Calculated properties

crystal, symmetry, theory, volume-normalized absorption cross section of a small nanosphere in water (400–700 nm) [μm²/μm³], volume-normalized absorption cross section of a small nanosphere in water (700–1350 nm) [μm²/μm³]
Nb3CP, Cmcm, DFT (r2SCAN), 14, 5.0